Computed values

| compound | space group | method | result | measured |
|---|---|---|---|---|
| Ba₇Rh₃ | No. 186 | DFT-r2SCAN | energy above hull 50 meV/atom; cohesive energy 3.23 eV/atom; density 5.56 g/cm³ | - |
| CaEuNCl | No. 160 | DFT-r2SCAN | energy above hull 10 meV/atom; cohesive energy 4.38 eV/atom; density 5.01 g/cm³ | - |
| Ag₂AlAsS₄ | No. 1 | DFT-r2SCAN | energy above hull 104 meV/atom; cohesive energy 3.44 eV/atom; density 4.09 g/cm³ | - |
| Mn₅O₈ | No. 12 | r2SCAN+U | energy above hull 61 meV/atom; density 4.31 g/cm³ | density = 4.85 g/cm³ (monoclinic, 293 K) |